Calculated properties

Compound; Space group; System; Theory; Remark; Result
K3AsP2; C2/c; +0.8% [100] uniaxial strain; DFT (LDA); -; electron effective mass 0.90 electron masses
Ca2Rh2Cu; Immm; -; DFT-r2SCAN; -; states at the Fermi level 0.49 per eV per atom
cubic NiAl(110)/hexagonal InGaO3(11-20); -; -; r²SCAN+rVV10; -; "shortest distance across 1.79 Å; interface dipole 1.08 eV"
RbTlGeS3; C2/m; -; r²SCAN+rVV10; -; "mean Bader basin volume (Rb) 28.2 Å³; mean Bader basin volume (Tl) 31.2 Å³; mean Bader basin volume (Ge) 12.9 Å³; mean Bader basin volume (S) 32.4 Å³"
Zn3GaCr8S16; R3m; at 600 K; DFT-r2SCAN; -; "frequency below which heat is carried in 100 nm grains (50%) 74 cm-1; frequency below which heat is carried in 100 nm grains (90%) 168 cm-1"
Nb2Co3Ag2; R3m; -; MACE-MPA-0 (machine-learned potential); -; volume 15.3 Å³ per atom
Sr2GaPO6; Fm-3m; -; DFT-PBEsol; doubtful; hole mass (harmonic mean over directions) 0.964 m_e
YZr2Rh; Immm; -; DFT-r2SCAN; -; "field gradient Vzz (Y) 5.73 ×10²¹ V/m²; field gradient's asymmetry (Y) 0.98; field gradient Vzz (Zr) 7.56 ×10²¹ V/m²; field gradient's asymmetry (Zr) 0.76; quadrupole coupling size (Zr) 32.2 MHz; highest NQR line (Zr) 8.86 MHz"
Sc2Mo4Si5; Ibam; -; DFT-r2SCAN; -; resistivity times mean free path along worst axis 51.3 ×10⁻¹⁶ Ω m²
Sc3Rh2PdGa3; P-62m; -; DFT-r2SCAN; -; "electrons per atom (filled shells, Sc 3d) 1.8; band centre from the Fermi level (filled shells, Sc 3d) -2.19 eV; electrons per atom (filled shells, Rh 4d) 8.4; band centre from the Fermi level (filled shells, Rh 4d) -2.60 eV; electrons per atom (filled shells, Pd 4d) 9.2; band centre from the Fermi level (filled shells, Pd 4d) -3.80 eV"
CaAlNO; Pca21; -; DFT-HSE06; -; calculated band gap 3.54 eV
δ′-dititanium nitride; I41/amd; absolute temperature 300 K; DFT-r2SCAN; -; "median free path (heat carriers) 140 nm; median speed (heat carriers) 4.2 km/s; median lifetime (heat carriers) 25 ps"
CaZn2GaGe; Imm2; -; DFT-r2SCAN; -; "elastic constant (C11) 117 GPa; elastic constant (C12) 39.7 GPa; elastic constant (C13) 32.9 GPa; elastic constant (C22) 116 GPa; elastic constant (C23) 33.8 GPa; elastic constant (C33) 153 GPa"
RuRhNi2; I-4m2; (100) surface, 7.2 Å film; DFT-r2SCAN; -; "mean distance to the nearest neighbour 2.485 Å; distance between the film's outermost nuclei 5.327 Å; shortest distance between two atoms 2.440 Å"
MnNi2Zn; Fm-3m; -; DFT-r2SCAN; -; "magnetisation 1.22 T; spin polarisation at Fermi level 26 %"
Cs3TlF6; I4/mmm; -; DFT-r2SCAN; -; "calculated least direct gap 4.68 eV; calculated band gap with spin-orbit coupling 3.90 eV"